DFT results

C<sub>15</sub>H<sub>10</sub>N<sub>2</sub>O (space group P-1) | r2SCAN+rVV10 | cell volume (Z = 2): 554.4 Å³ | volume per atom: 9.900 Å³